Simulation summary

Na3Y2USe6 (space group C2/m) by r2SCAN+rVV10 shifted to the HSE06 gap -> RI at 589 nm (along a) 2.11, refractive index along the b axis at 589 nm 2.12, RI (λ = 589 nm, ⊥ ab plane) 2.27
monoclinic La2TlK3O6 (space group C2/m) by r2SCAN shifted to the HSE06 gap -> RI (λ = 589 nm, ⊥ ab plane) 1.91, refractive index along the b axis at 589 nm 2.05, RI at 589 nm (along a) 2.05
orthorhombic UPb2S4 (space group Pbam) by r2SCAN+rVV10 shifted to the HSE06 gap -> RI at 589 nm (along a) 3.15, refractive index along the b axis at 589 nm 2.91, refractive index nc at 589 nm 3.16
orthorhombic GaErSr2S5 (space group Cmc21) by r2SCAN shifted to the HSE06 gap -> RI at 589 nm (along a) 2.39, refractive index along the b axis at 589 nm 2.32, refractive index nc at 589 nm 2.37
trigonal V3AgO8 (space group P-3m1) by r2SCAN shifted to the HSE06 gap -> no(589 nm) 2.86, refractive index nc at 589 nm 3.35
C13H16N2O6 (space group P-1) by r2SCAN+rVV10 shifted to the HSE06 gap -> principal refractive index at 589 nm (33° from b) 1.55, RI at 589 nm (42° from the c axis) 1.67, refractive index at 589 nm for light polarized at 24° to a 1.80
monoclinic Cs2Np2PO4F7 (space group P21/c) by r2SCAN shifted to the HSE06 gap -> RI at 589 nm (32° from the c axis) 1.65, refractive index along the b axis at 589 nm 1.66, refractive index at 589 nm for light polarized at 54° to a 1.67
BiPdScSe3 (space group P21/m) by r2SCAN+rVV10 shifted to the HSE06 gap -> refractive index at 589 nm for light polarized at 6° to a 3.94, 589 nm index of refraction with vibration direction nearly normal to (001) 5.03, refractive index along the b axis at 589 nm 5.24
PbCd2Br6 (space group C2/m) by r2SCAN+rVV10 shifted to the HSE06 gap -> refractive index at 589 nm for light polarized at 33° to a 2.10, refractive index along the b axis at 589 nm 2.15, RI at 589 nm (42° from the c axis) 2.19
orthorhombic Ba2BN2F (space group Pnma) by r2SCAN shifted to the HSE06 gap -> RI at 589 nm (along a) 1.97, refractive index along the b axis at 589 nm 1.87, refractive index nc at 589 nm 2.04
Rb3Au2TlSb2 (space group Pm) by r2SCAN+rVV10 shifted to the HSE06 gap -> refractive index at 589 nm for light polarized at 9° to a 3.36, 589 nm index of refraction with vibration direction nearly normal to (001) 3.37, refractive index along the b axis at 589 nm 4.04
monoclinic TiMgI4 (space group P2/m) by r2SCAN+U+rVV10 shifted to the HSE06 gap -> RI (λ = 589 nm, ⊥ ab plane) 2.12, RI at 589 nm (along a) 2.19, refractive index along the b axis at 589 nm 2.20
orthorhombic SnMgSr2S5 (space group Cmc21) by r2SCAN shifted to the HSE06 gap -> RI at 589 nm (along a) 2.48, refractive index along the b axis at 589 nm 2.37, refractive index nc at 589 nm 2.52
monoclinic NaTeO2Br (space group P21/m) by r2SCAN shifted to the HSE06 gap -> RI at 589 nm (46° from the c axis) 1.97, refractive index along the b axis at 589 nm 2.06, refractive index at 589 nm for light polarized at 34° to a 2.25
triclinic SnCu2TlCl8 (space group P-1) by r2SCAN+rVV10 shifted to the HSE06 gap -> principal refractive index at 589 nm (20° from b) 1.76, RI at 589 nm (32° from the c axis) 1.83, refractive index at 589 nm for light polarized at 11° to a 1.99
monoclinic Mg2Na3SbSe6 (space group C2/m) by r2SCAN shifted to the HSE06 gap -> refractive index nc at 589 nm 2.51, refractive index along the b axis at 589 nm 2.63, RI (589 nm, ⊥ bc plane) 2.75
monoclinic KBC3F5 (space group P21/c) by r2SCAN shifted to the HSE06 gap -> refractive index at 589 nm for light polarized at 22° to a 1.43, refractive index along the b axis at 589 nm 1.64, RI at 589 nm (50° from the c axis) 1.66
monoclinic TiMnMg2N4 (space group P2/m) by r2SCAN shifted to the HSE06 gap -> 589 nm index of refraction with vibration direction nearly normal to (001) 2.99, refractive index along the b axis at 589 nm 3.85, refractive index at 589 nm for light polarized at 5° to a 3.86
monoclinic SrVP2O8 (space group C2/m) by r2SCAN+U shifted to the HSE06 gap -> RI at 589 nm (18° from the c axis) 1.81, RI (λ = 589 nm, close to the ac-plane normal) 1.81, refractive index at 589 nm for light polarized at 21° to a 1.98
orthorhombic CeSi3N5 (space group P212121) by r2SCAN shifted to the HSE06 gap -> RI at 589 nm (along a) 2.03, refractive index along the b axis at 589 nm 2.02, refractive index nc at 589 nm 2.02
trigonal U2SrS6 (space group P-31m) by r2SCAN+rVV10 shifted to the HSE06 gap -> no(589 nm) 2.69, refractive index nc at 589 nm 2.38
triclinic CaPO3F·2H2O (space group P-1) by r2SCAN+rVV10 shifted to the HSE06 gap -> principal refractive index at 589 nm (31° from b) 1.53, RI at 589 nm (55° from the c axis) 1.54, refractive index at 589 nm for light polarized at 30° to a 1.56
Rb4B9Se9 (space group P-1) by r2SCAN shifted to the HSE06 gap -> refractive index at 589 nm for light polarized at 11° to a 2.09, RI at 589 nm (40° from the c axis) 2.11, principal refractive index at 589 nm (41° from b) 2.12
orthorhombic NaYCO3F2 (space group Pnma) by r2SCAN shifted to the HSE06 gap -> RI at 589 nm (along a) 1.64, refractive index along the b axis at 589 nm 1.48, refractive index nc at 589 nm 1.59; vs observed: refractive index = 1.457 (at 589 nm, least principal value)
triclinic AlSrSi5O2N7 (space group P1) by r2SCAN shifted to the HSE06 gap -> principal refractive index at 589 nm (43° from b) 1.88, RI at 589 nm (45° from the c axis) 1.90, refractive index at 589 nm for light polarized at 41° to a 1.91
triclinic C20H20CuN10O8 (space group P-1) by r2SCAN+rVV10 shifted to the HSE06 gap -> principal refractive index at 589 nm (30° from b) 1.50, RI at 589 nm (40° from the c axis) 1.82, refractive index at 589 nm for light polarized at 25° to a 1.91
Ho2Au5F21 (space group P-1) by r2SCAN shifted to the HSE06 gap -> principal refractive index at 589 nm (41° from b) 1.64, principal refractive index at 589 nm (51° from b) 1.72, refractive index at 589 nm for light polarized at 37° to a 1.72
monoclinic PdHg2Cs2Cl8 (space group C2/m) by r2SCAN+rVV10 shifted to the HSE06 gap -> RI at 589 nm (16° from the c axis) 1.80, refractive index along the b axis at 589 nm 1.85, refractive index at 589 nm for light polarized at 38° to a 2.01
monoclinic C5H3N2S2 (space group P21) by r2SCAN+rVV10 shifted to the HSE06 gap -> RI at 589 nm (along a) 0.60, RI (λ = 589 nm, ⊥ ab plane) 2.33, refractive index along the b axis at 589 nm 2.66
CaIBr (space group P21/m) by r2SCAN+rVV10 shifted to the HSE06 gap -> 589 nm index of refraction with vibration direction nearly normal to (001) 1.87, refractive index at 589 nm for light polarized at 8° to a 1.89, refractive index along the b axis at 589 nm 1.89
orthorhombic Zr6MnCsI14 (space group Cmce) by r2SCAN+rVV10 shifted to the HSE06 gap -> RI at 589 nm (along a) 2.86, refractive index along the b axis at 589 nm 2.83, refractive index nc at 589 nm 2.85
monoclinic SnAs2O4 (space group P21/c) by r2SCAN shifted to the HSE06 gap -> RI at 589 nm (44° from the c axis) 2.08, refractive index along the b axis at 589 nm 2.12, refractive index at 589 nm for light polarized at 22° to a 2.15